Simulation summary

| Crystal | Symmetry | Method | Electron effective mass m* [m_0] |
|---|---|---|---|
| Ca<sub>5</sub>Si<sub>2</sub>As<sub>6</sub> | Pbam | DFT-r2SCAN | 0.27 |
| Nb<sub>3</sub>SeBr<sub>4</sub>Cl<sub>3</sub> | P3m1 | r2SCAN+rVV10 | 3.30 |